monoclinic Ni$_4$GeSi$_3$ (space group P2$_1$/m, monoclinic) | G0W0 from r²SCAN | inelastic lifetime τ of 2 eV electrons in the G0W0 approximation: 8.8 fs | G0W0 electron inelastic mean free path at 2 eV: 6.1 nm | G0W0 electron inelastic mean free path at 5 eV: 1.84 nm | G0W0 hole lifetime at 2 eV: 10.9 fs | hole λ$_{inel}$ (2 eV, G₀W₀): 1.3 nm
TaW3 (space group P4/mmm), start: r²SCAN | G0W0 from r²SCAN | inelastic lifetime τ of 2 eV electrons in the G0W0 approximation: 17.7 fs | G0W0 electron inelastic mean free path at 2 eV: 13.0 nm | G0W0 hole lifetime at 2 eV: 10.0 fs | hole λ$_{inel}$ (2 eV, G₀W₀): 4.5 nm | G0W0 electron inelastic mean free path at 5 eV: 1.4 nm